When O5P2 (No. 43) (bands: hse06, direction: fastest, kelvin: 600, field: 100, length: 50) is calculated with ensemble Monte Carlo (on r²SCAN's valleys corrected by HSE06), the average electron velocity over the first 50 nm at 100 kV/cm and 600 K is 0.23 10⁷ cm/s and the MC-simulated electron mobility μn along the applied field at T = 600 K is 24 cm²/(V s).